First-principles data

Crystal  Space group  Theory  Result
Sb$_2$SeTe$_2$  No. 160  PET-MAD-S 1.6+D3(BJ) (machine-learned potential)  unit cell volume (hexagonal axes, 15 atoms) 460.1 Å³
BaCuSi  No. 194  GGA-PBEsol  unit cell volume (Z = 2) 144.7 Å³
Sc$_4$PbTe$_3$  No. 221  MACE-MPA-0 (machine-learned potential)  unit cell volume (8 atoms) 206.8 Å³
Au$_2$ReCl$_6$  No. 14  r2SCAN+rVV10  unit cell volume 448.0 Å³; number of atoms in the cell 18